Calculated properties

formula, space group, theory, result
InAuHf6, "Pm-3, #200", r²SCAN, hafnium 5d density of states at the Fermi energy per eV per hafnium atom 1.04; gold 5d density of states at the Fermi energy per eV per gold atom 0.087; indium 5s density of states at the Fermi energy per eV per indium atom 0.016; indium 5p density of states at the Fermi energy per eV per indium atom 0.22
Al4Pd2HfSc, "Amm2, #38", r²SCAN, scandium 3d density of states at the Fermi energy per eV per scandium atom 0.39; hafnium 5d density of states at the Fermi energy per eV per hafnium atom 0.48; palladium 4d density of states at the Fermi energy per eV per palladium atom 0.079; aluminum 3p density of states at the Fermi energy per eV per aluminum atom 0.13
IrV2S4, C2/m, r²SCAN, iridium 5d density of states at the Fermi energy per eV per iridium atom 0.36; vanadium 3d density of states at the Fermi energy per eV per vanadium atom 0.57; sulfur 3p density of states at the Fermi energy per eV per sulfur atom 0.083
AgCu2Ca2, "C2/c, #15", r²SCAN, calcium 3d density of states at the Fermi energy per eV per calcium atom 0.39; copper 3d density of states at the Fermi energy per eV per copper atom 0.064; silver 4d density of states at the Fermi energy per eV per silver atom 0.029